First-principles data

* K2Li2TiS4 (space group P42/mcm): HSEsol calculated minimum direct band gap 3.23 eV, density ρ 2.11 g/cm³, energy above the convex hull of competing phases 4 meV/atom
* KIO3 (space group Pc): r2SCAN+rVV10 calculated minimum direct band gap 3.23 eV [experimental value: KIO3 (P1): optical gap 4.02 eV (single crystal, 298 K, optical absorption edge)]
* BeCN2 (space group Cmme): r2SCAN calculated minimum direct band gap 4.26 eV
* Rb2CaTiF6 (space group Fm-3m): HSE06 calculated minimum direct band gap 2.14 eV
* RbAcMo2O8 (space group I4/m): HSE06 calculated minimum direct band gap 5.20 eV
* MgMoTe2Br2 (space group P3m1): rev-vdW-DF2 calculated minimum direct band gap 0.88 eV
* AuI (space group I41/amd): HSE06 calculated minimum direct band gap 3.11 eV
* SrHfF6 (space group Fm-3m): r2SCAN calculated minimum direct band gap 8.05 eV